crystal & method & remark & result \\
\hline
Si with a ScTaO$_4$ overlayer & r²SCAN with hybrid band edges & a learned potential made the glass; this method failed its lab check & E$_c$(ScTaO$_4$) - E$_c$(Si) 0.78 eV; E$_v$(Si) - E$_v$(ScTaO$_4$) 3.846 eV \\
trigonal Se(10-10) covered by tetragonal MoSi$_2$(101) & r²SCAN+rVV10 with HSE06 band edges & this method failed a lab check: a barrier's change between two metals on one substrate & n-type SBH 1.00 eV; p-type SBH 0.58 eV \\
cubic Si(100) covered by hexagonal Mo$_2$GaC(0001) & r²SCAN+rVV10 with HSE06 band edges & this method failed a lab check: a barrier's change between two metals on one substrate & n-type SBH 0.525 eV; p-type SBH 0.590 eV \\
tetragonal AgAuF$_4$(101) covered by fcc Au(100) & r²SCAN+rVV10 with HSE06 band edges & this method failed a lab check: a barrier's change between two metals on one substrate & n-type SBH 0.911 eV; p-type SBH 1.39 eV \\